CuBiO2 [#12]
functional: MACE-MPA-0 (machine-learned potential)
wavenumber of the lowest-lying optical phonon at the Brillouin zone centre (negative if imaginary): 57.81 1/cm

Al5P4As [#119], at 1 gigapascals
functional: GGA-PBEsol
wavenumber of the lowest-lying optical phonon at the Brillouin zone centre (negative if imaginary): 82.91 1/cm
isotropic average of the lattice thermal conductivity tensor at 300 K: 40.06 W m⁻¹ K⁻¹
lattice thermal conductivity perpendicular to the c axis at 300 K: 46.75 W m⁻¹ K⁻¹
average κL at 300 K (isotopically pure): 40.06 W m⁻¹ K⁻¹

RbAlSiO4 [#82]
functional: GGA-PBEsol
wavenumber of the lowest-lying optical phonon at the Brillouin zone centre (negative if imaginary): 37.08 1/cm
⟨ε∞⟩: 2.406
isotropically averaged refractive index n(λ → ∞): 1.551
birefringence n∥ − n⊥ relative to the optic axis: -0.002
experiment: RbAlSiO4 (isometric): refractive index = 1.531 (at 589 nm)

Ru5Ga [#65]
functional: r²SCAN
wavenumber of the lowest-lying optical phonon at the Brillouin zone centre (negative if imaginary): 58.42 1/cm

MgAl2Se4 [#82]
functional: r²SCAN
wavenumber of the lowest-lying optical phonon at the Brillouin zone centre (negative if imaginary): 84.58 1/cm
⟨ε∞⟩: 4.923
isotropically averaged refractive index n(λ → ∞): 2.219
birefringence n∥ − n⊥ relative to the optic axis: 0.035

La2Rh4PdBi3 [#115]
functional: HSE
wavenumber of the lowest-lying optical phonon at the Brillouin zone centre (negative if imaginary): 39.12 1/cm

TiN [P-62m]
functional: SevenNet-0 (machine-learned potential)
wavenumber of the lowest-lying optical phonon at the Brillouin zone centre (negative if imaginary): 85.47 1/cm

Ca2BeN2 [#139]
functional: r²SCAN
wavenumber of the lowest-lying optical phonon at the Brillouin zone centre (negative if imaginary): 171.8 1/cm
isotropic average of the lattice thermal conductivity tensor at 300 K: 15.42 W m⁻¹ K⁻¹
lattice thermal conductivity perpendicular to the c axis at 300 K: 16.68 W m⁻¹ K⁻¹
κph ∥ c at 300 K: 12.89 W m⁻¹ K⁻¹
average κL at 300 K (isotopically pure): 16.00 W m⁻¹ K⁻¹

Mg2SiO4 [#36], at 20 gigapascals
functional: r²SCAN
wavenumber of the lowest-lying optical phonon at the Brillouin zone centre (negative if imaginary): 119.0 1/cm
⟨ε∞⟩: 3.030
isotropically averaged refractive index n(λ → ∞): 1.741
experiment: Mg2SiO4 (forsterite) at ambient pressure: refractive index = 1.65 (at 589 nm, mean of principal indices)

LaHgBiO [P4/nmm]
functional: HSE
wavenumber of the lowest-lying optical phonon at the Brillouin zone centre (negative if imaginary): 30.56 1/cm

Cu2GeO3 [Imm2]
functional: PET-MAD-S 1.6 (machine-learned potential)
wavenumber of the lowest-lying optical phonon at the Brillouin zone centre (negative if imaginary): -67.28 1/cm

Cd5S2Se2Te [#160]
functional: Stillinger-Weber (force field)
wavenumber of the lowest-lying optical phonon at the Brillouin zone centre (negative if imaginary): 39.87 1/cm

LiNbIrIn [F-43m]
functional: BLYP
wavenumber of the lowest-lying optical phonon at the Brillouin zone centre (negative if imaginary): 145.9 1/cm

BaPtZnAl2 [#107]
functional: HSE
wavenumber of the lowest-lying optical phonon at the Brillouin zone centre (negative if imaginary): 75.71 1/cm

MgP2O6 [#12]
functional: GGA-PBEsol
wavenumber of the lowest-lying optical phonon at the Brillouin zone centre (negative if imaginary): -245.5 1/cm
⟨ε∞⟩: 2.814
isotropically averaged refractive index n(λ → ∞): 1.678
experiment: MgP2O6 (amorphous): refractive index = 1.4974 (at 546.06 nm, melt-quenched glass)

K5H4F [#71]
functional: PET-MAD-S 1.6+D3(BJ) (machine-learned potential)
wavenumber of the lowest-lying optical phonon at the Brillouin zone centre (negative if imaginary): 81.41 1/cm

AuAg2Zn [#123]
functional: PET-OMAD-S (machine-learned potential)
wavenumber of the lowest-lying optical phonon at the Brillouin zone centre (negative if imaginary): 89.02 1/cm

Ca3S2Te [#164], (0001) biaxial strain, ε∥ = -2.25%, ε⊥ = 0
functional: r²SCAN
wavenumber of the lowest-lying optical phonon at the Brillouin zone centre (negative if imaginary): 102.5 1/cm

chalcopyrite CdGeP2, ε_[001] = -0.5%, uniaxial
functional: HSE
wavenumber of the lowest-lying optical phonon at the Brillouin zone centre (negative if imaginary): 66.68 1/cm

PbZn3S4 [#215]
functional: PET-OMat-S (machine-learned potential)
wavenumber of the lowest-lying optical phonon at the Brillouin zone centre (negative if imaginary): 60.31 1/cm

Ta2PtAl3 [#194]
functional: SevenNet-l3i5 (machine-learned potential)
wavenumber of the lowest-lying optical phonon at the Brillouin zone centre (negative if imaginary): 61.84 1/cm

Cd2GeSiAs4 [I-4], at 3 GPa
functional: PET-OMAD-S (machine-learned potential)
wavenumber of the lowest-lying optical phonon at the Brillouin zone centre (negative if imaginary): 34.77 1/cm

chalcopyrite GaAlN2, biaxial ε∥ = -1.5%, (001) plane
functional: GGA-PBEsol
wavenumber of the lowest-lying optical phonon at the Brillouin zone centre (negative if imaginary): 209.8 1/cm
isotropic average of the lattice thermal conductivity tensor at 300 K: 100.4 W m⁻¹ K⁻¹
lattice thermal conductivity perpendicular to the c axis at 300 K: 97.47 W m⁻¹ K⁻¹
κph ∥ c at 300 K: 106.3 W m⁻¹ K⁻¹
average κL at 300 K (isotopically pure): 106.0 W m⁻¹ K⁻¹

Sn2PbSi5 [#111], -2.25% uniaxial deformation along [001], cell otherwise fixed
functional: GGA-PBEsol
wavenumber of the lowest-lying optical phonon at the Brillouin zone centre (negative if imaginary): 47.15 1/cm